Computed values

At the DFT (r2SCAN) level, Zr3Tl2B4 (C2/m) shows a volume of the unit cell (Z = 2) of 265.7 Å³.

At the PET-MAD-S 1.6+D3(BJ) (machine-learned potential) level, CsNaPH (P3m1) shows a unit-cell volume (4 atoms) of 104.8 Å³.

At the r2SCAN+U+rVV10 level, Rb2CuFeCl6 (I4/mmm) shows a unit-cell volume (20 atoms) of 479.0 Å³ and a volume per atom of 23.95 Å³.

At the DFT (r2SCAN) level, FrPaO3 (Fd-3m) shows a cell volume (80 atoms) of 1637 Å³.

According to PBE+D3(BJ), PdTa2P3F3 (Cm) has a cell volume V of 287.3 Å³ and a number of atoms in the cell of 18.

According to DFT (r2SCAN), Ta3NbPd8 (C2/m) has a unit-cell volume (24 atoms) of 373.2 Å³.

According to PET-MAD-S 1.6 (machine-learned potential), CuInAl (Fmmm) has a cell volume V of 405.9 Å³ and a number of atoms in the cell of 24.

According to PET-OMat-S (machine-learned potential), HfTiSi4 (F222) has a cell volume V of 366.4 Å³ and a number of atoms in the cell of 24.

According to PET-MAD-S 1.6 (machine-learned potential), In5Ga3 (Pmmm) has a cell volume V of 185.9 Å³, a number of formula units Z of 1 and a volume per atom of 23.24 Å³.

According to DFT (r2SCAN), Ta3GeSi5 (C2) has a unit cell volume (18 atoms) of 264.4 Å³.

According to hybrid DFT (HSE06), K2MoO4 (potassium molybdate) (Fd-3m) has a volume of the conventional unit cell of 995.1 Å³ and a number of formula units Z of 8.

At the DFT (r2SCAN) level, Sc3Hf2Sn3 (P6_3/mcm) shows a unit cell volume (Z = 2) of 365.8 Å³.

At the BEEF-vdW level, YPd (Cmcm) shows a unit cell volume of 183.0 Å³ and a number of atoms in the cell of 8.

According to r2SCAN+rVV10, CsK2TaPo4 (I-42m) has a unit cell volume (16 atoms) of 687.7 Å³.

According to PBE+D3(BJ), vacancy-ordered double perovskite Cs2TeCl6 (Fm-3m) has a unit cell volume (36 atoms) of 1164 Å³.

According to hybrid DFT (HSE06), Li3NbO4 (lithium orthoniobate) (I4/mmm) has a unit cell volume (Z = 2) of 142.4 Å³.

According to DFT-PBEsol, LaAg3In2 (P6_3/mmc) has a unit cell volume (12 atoms) of 262.1 Å³.

At the r2SCAN+D3(BJ) level, Sb4Se3Te3 (P-1) shows a cell volume V of 299.2 Å³ and a number of atoms in the cell of 10.

At the DFT (r2SCAN) level, Na3VCl6 (P2_1/c) shows a volume of the unit cell (20 atoms) of 450.0 Å³.

According to MACE-MPA-0 (machine-learned potential), NiAs-type scandium monotelluride has a conventional cell volume of 102.4 Å³, a number of atoms in the cell of 4 and a volume per atom of 25.61 Å³.

According to DFT (r2SCAN), Mg2PdSn2 (C2/m) has a unit cell volume of 439.0 Å³ and a number of formula units Z of 4.

According to r2SCAN+rVV10, CsK3In2Cl6 (C2/m) has a volume of the conventional unit cell of 785.0 Å³, a number of formula units Z of 2 and a volume per atom of 32.71 Å³.

According to r2SCAN+rVV10, KCrSe3 (Cmcm) has a unit-cell volume (20 atoms) of 489.2 Å³.

At the r2SCAN+U level, Li2FeCrO4 (C2/m) shows a unit cell volume of 142.9 Å³, a number of formula units Z of 2 and a volume per atom of 8.930 Å³.